formula, space group, system, method, remark, result
AlGeTe3, R-3, -, "r²SCAN with the gap of HSE06, with independent particles", -, extinction coefficient k of the film at 193 nm 2.61; optical constant n of the film at a wavelength of 193 nm 1.81
BaLaBS4, P21/m, at T = 300 K, r2SCAN, -, "κL,a 0.76 W/(m K); lattice thermal conductivity along [010] 1.0 W/(m K); lattice part of the thermal conductivity along c 1.1 W/(m K)"
Mg2IrGa3, R-3m, -, r2SCAN, -, interband contribution to ε2 at 0.5 eV 44; interband contribution to ε2 at 0.75 eV 25; interband contribution to ε2 at 1 eV 26; interband contribution to ε2 at 1.25 eV 31; interband contribution to ε2 at 1.5 eV 28; interband contribution to ε2 at 2 eV 24
orthorhombic Fe3Al2Si4(010) deposited on trigonal Sb2Te(0001), -, -, r²SCAN+rVV10, -, interfacial work of separation 1.54 J m-2; smallest cross-interface atomic separation 2.43 Å; contact potential difference Φ(Fe3Al2Si4) − Φ(Sb2Te) -0.37 eV
HfO2, Pca21, Zr(Hf)–Ti(Hf), HSE06, -, pair binding energy (energy cost of separating the pair) for (Ti(Hf)-Zr(Hf))^{1+} formed from Ti(Hf)^{1+} + Zr(Hf)^{0} 0.03 eV; pair binding energy (energy cost of separating the pair) for (Ti(Hf)-Zr(Hf))^{0} formed from Ti(Hf)^{0} + Zr(Hf)^{0} 0.01 eV; pair binding energy (energy cost of separating the pair) for (Ti(Hf)-Zr(Hf))^{1-} formed from Ti(Hf)^{1-} + Zr(Hf)^{0} 0.02 eV; pair binding energy (energy cost of separating the pair) for (Ti(Hf)-Zr(Hf))^{2-} formed from Ti(Hf)^{2-} + Zr(Hf)^{0} 0.05 eV
In2Sn, I4/mmm, -, r2SCAN, -, electronic density of states N(EF) with SO coupling 0.47 per eV per atom
MnPd14Pt, Amm2, -, r2SCAN, -, manganese site moment 4.22 Bohr magnetons; platinum site moment 0.46 Bohr magnetons
C15H14O2, P-1, -, r²SCAN+rVV10, -, atomic volume 8.9 Å³ per atom
ZrPt5Ga, P4/mmm, -, r2SCAN, -, electronic density of states N(EF) with SO coupling 0.32 per eV per atom
Ac5Am, Cmmm, -, r2SCAN, -, DOS at the Fermi level 1.16 per eV per atom
amorphous Ga2O3, -, "Ta on Ga's site, mean over sites", HSE06, this method failed its lab check; a learned potential made the glass; often metastable, (2+/1+) level relative to the valence band maximum 3.83 eV; (2+/1+) level's depth below the conduction band minimum -0.08 eV; (1+/0) level relative to the valence band maximum 3.78 eV; (1+/0) level's depth below the conduction band minimum -0.05 eV; (2+/0) level relative to the valence band maximum 3.81 eV; (2+/0) level's depth below the conduction band minimum -0.08 eV
Pb5Sn2Se7, Immm, "Immm ordering, 43% unlike pairs", GFN1-xTB (tight binding), -, GH 44.53 GPa; isotropic Young's modulus in the Voigt–Reuss–Hill (VRH) scheme 115.8 GPa; polycrystalline Poisson's ratio ν (Hill average) 0.300; isotropic aggregate VP 4.228 km/s; isotropic aggregate VS 2.260 km/s; Debye temperature derived from elastic moduli 257.6 K
SrAg2Au, Cmcm, -, r2SCAN, -, maximum ρλ over the transport axes 32.7 ×10⁻¹⁶ Ω m²
Ba6RhPtAg, P-31c, -, r2SCAN, -, computed E_gap 0.00 eV
rock-salt NbC, Fm-3m, dilute Ga solute, r2SCAN, it replaces Nb, ΔH_sol at saturation 2.54 eV; ΔV on adding the solute -1.1 Å³ per solute atom
α-NaFeO2-type KBiSe2(10-11) surface, -, terminated by a half-occupied layer of Bi over Se, r²SCAN+rVV10, -, outward relaxation of surface Bi atoms relative to the slab center -0.35 Å